Formula, Symmetry, Theory, Result
Sc₂Zn₆Sn₃, "P6̄2m, hexagonal", r²SCAN, elastic modulus c11 106 GPa; elastic modulus c12 70.8 GPa; elastic modulus c13 45.5 GPa; elastic modulus c33 140 GPa; elastic modulus c44 31.2 GPa
CsCl-type ruthenium monosilicide, "Pm3̄m, cubic", r²SCAN, elastic modulus c11 549 GPa; elastic modulus c12 148 GPa; elastic modulus c44 82.8 GPa